Simulation summary

1. CoCuAl2 (Pmn2_1): EAM (force field) (remark: doubtful: it relaxed to a cell whose proportions differ from the given one's by over 8%) conventional cell volume (Z = 2) 111.8 Å³
2. BaGe4O9 (P321): DFT-HSE06 cell volume V (42 atoms) 560.7 Å³
3. spinel NiCr2O4 (Fd-3m): rev-vdW-DF2 conventional cell volume (Z = 8) 564.5 Å³, volume per atom 10.08 Å³
4. In3AlAs2SbP (Cm): DFT-r2SCAN unit cell volume 445.1 Å³, number of formula units Z 2
5. NbRu2Cu (Fm-3m): DFT-HSE06 unit cell volume (Z = 4) 224.7 Å³
6. MgZn2Sb2 (C2/m): DFT-PBEsol volume of the unit cell 229.7 Å³, number of atoms in the cell 10, volume per atom 22.97 Å³
7. SrLaPd2In4 (Amm2): DFT-r2SCAN volume of the unit cell (16 atoms) 387.2 Å³, volume per atom 24.20 Å³
8. GeSi5 (P3m1): MS2 unit-cell volume 123.0 Å³, number of formula units Z 1, volume per atom 20.51 Å³